DFT results

PBEsol run on Co6VMnSi4 [No. 12] (remark: another spin order may be lower) finished: total magnetic moment = 9.31 μB/formula unit
r2SCAN+rVV10 run on CaGa4O7 [C2/c] finished: total magnetic moment = 0.00 μB per formula unit
PBE run on InYO2 [No. 194] finished: magnetic moment = 0.00 μB/formula unit
revPBE+D3 run on tetragonal triuranium silicide finished: net magnetic moment = 0.00 μB/formula unit